{"compound": "HfZrO4", "space_group": "Pc, #7", "system": "La–Al complex (La_Zr–Al_Hf), an ordered alloy", "method": "r²SCAN", "remark": "the host may rearrange around Al_Hf–La_Zr(+1); a lower state of Al_Hf–La_Zr(+1) may be missing; Al_Hf–La_Zr can rearrange into a lower defect; the host may rearrange around La_Zr(+1)", "E_b (Al_Hf^{0} + La_Zr^{+} → (Al_Hf–La_Zr)^{+}, > 0 is attractive) [eV]": 1.38}
{"compound": "baddeleyite (ZrO2)", "system": "Si–N complex (Si_Zr–N_O)", "method": "HSE06", "E_b (N_O^{2+} + Si_Zr^{0} → (N_O–Si_Zr)^{2+}, > 0 is attractive) [eV]": 1.76, "E_b (N_O^{-} + Si_Zr^{0} → (N_O–Si_Zr)^{-}, > 0 is attractive) [eV]": 0.43}
{"compound": "alpha-Al2O3", "space_group": "R-3c", "system": "Ga on Al's site next to N on O's site", "method": "r²SCAN", "E_b (Ga_Al^{0} + N_O^{3+} → (Ga_Al–N_O)^{3+}, > 0 is attractive) [eV]": 0.21, "E_b (Ga_Al^{0} + N_O^{2+} → (Ga_Al–N_O)^{2+}, > 0 is attractive) [eV]": 0.21, "E_b (Ga_Al^{0} + N_O^{+} → (Ga_Al–N_O)^{+}, > 0 is attractive) [eV]": 0.17, "E_b (Ga_Al^{0} + N_O^{0} → (Ga_Al–N_O)^{0}, > 0 is attractive) [eV]": 0.12, "E_b (Ga_Al^{0} + N_O^{-} → (Ga_Al–N_O)^{-}, > 0 is attractive) [eV]": 0.34}
{"compound": "baddeleyite-type HfO2", "system": "La–Ba complex (La_Hf–Ba_Hf)", "method": "HSE06", "remark": "the host may rearrange around Ba_Hf–La_Hf(0); the host may rearrange around Ba_Hf(0)", "E_b (Ba_Hf^{0} + La_Hf^{0} → (Ba_Hf–La_Hf)^{0}, > 0 is attractive) [eV]": 0.37}
{"compound": "Si-I", "system": "Cu–Ge complex (Cu_i–Ge_Si)", "method": "HSE06", "E_b (Ge_Si^{0} + Cu_i^{+} → (Ge_Si–Cu_i)^{+}, > 0 is attractive) [eV]": 0.00, "E_b (Ge_Si^{0} + Cu_i^{0} → (Ge_Si–Cu_i)^{0}, > 0 is attractive) [eV]": -0.01}
{"compound": "rutile SnO2", "system": "vacancy–Nb complex (V_Sn–Nb_Sn)", "method": "HSE06", "remark": "Nb_Sn–v_Sn(+1) can rearrange into a lower defect; the host may rearrange around Nb_Sn–v_Sn(+1); Nb_Sn–v_Sn can rearrange into a lower defect; v_Sn(0) can rearrange into a lower defect; the host may rearrange around v_Sn(0); v_Sn can rearrange into a lower defect", "E_b (Nb_Sn^{+} + V_Sn^{0} → (Nb_Sn–V_Sn)^{+}, > 0 is attractive) [eV]": 1.65}
{"compound": "wurtzite GaN", "space_group": "P63mc, #186", "system": "Sn–Li complex (Sn_Ga–Li_Ga)", "method": "r²SCAN", "E_b (Li_Ga^{0} + Sn_Ga^{+} → (Li_Ga–Sn_Ga)^{+}, > 0 is attractive) [eV]": 0.26, "E_b (Li_Ga^{-} + Sn_Ga^{+} → (Li_Ga–Sn_Ga)^{0}, > 0 is attractive) [eV]": 0.64, "E_b (Li_Ga^{2-} + Sn_Ga^{+} → (Li_Ga–Sn_Ga)^{-}, > 0 is attractive) [eV]": 0.98}
{"compound": "diamond-cubic Ge", "space_group": "Fd-3m", "system": "Ga on Ge's site next to Sb on Ge's site", "method": "r²SCAN", "E_b (Ga_Ge^{-} + Sb_Ge^{+} → (Ga_Ge–Sb_Ge)^{0}, > 0 is attractive) [eV]": 0.42}
{"compound": "β-Ga2O3", "space_group": "C2/m", "system": "Sn on Ga's site next to Zn on Ga's site", "method": "HSE06", "E_b (Fermi level at the host's own trapped hole's level, > 0 is attractive) [eV]": -0.29, "E_b (E_F = E_v + E_g/2, > 0 is attractive) [eV]": 0.48, "E_b (n-type limit, E_F = E_c, > 0 is attractive) [eV]": 0.48, "E_b (neutral defects, > 0 is attractive) [eV]": 3.69}
{"compound": "bixbyite In2O3", "space_group": "Ia-3", "system": "Ga on In's site next to interstitial H", "method": "HSE06", "E_b (Fermi level at the host's own trapped hole's level, > 0 is attractive) [eV]": 0.11, "E_b (E_F = E_v + E_g/2, > 0 is attractive) [eV]": 0.24, "E_b (n-type limit, E_F = E_c, > 0 is attractive) [eV]": 0.24, "E_b (neutral defects, > 0 is attractive) [eV]": 0.24}
{"compound": "zircon-type ZrSiO4", "system": "Y–Al complex (Y_Zr–Al_Si)", "method": "HSE06", "E_b (Al_Si^{0} + Y_Zr^{0} → (Al_Si–Y_Zr)^{0}, > 0 is attractive) [eV]": 0.24, "E_b (Al_Si^{0} + Y_Zr^{-} → (Al_Si–Y_Zr)^{-}, > 0 is attractive) [eV]": 0.11, "E_b (Al_Si^{-} + Y_Zr^{-} → (Al_Si–Y_Zr)^{2-}, > 0 is attractive) [eV]": -0.43}
{"compound": "wurtzite ZnO", "space_group": "P63mc, #186", "system": "In–Al complex (In_Zn–Al_Zn)", "method": "HSE06", "E_b (p-type limit, E_F = E_v, > 0 is attractive) [eV]": -0.48, "E_b (E_F = E_v + E_g/2, > 0 is attractive) [eV]": -0.48, "E_b (n-type limit, E_F = E_c, > 0 is attractive) [eV]": -0.48, "E_b (neutral defects, > 0 is attractive) [eV]": -0.48}